Computed values

Calculations on Ni16 Si7 Zr6 [Fm-3m] with r2SCAN meta-GGA yield a reflectivity at 450 nm of 49 %, a reflectivity at 550 nm of 55 %, a reflectivity at 633 nm of 55 % and a reflectivity at 650 nm of 54 %.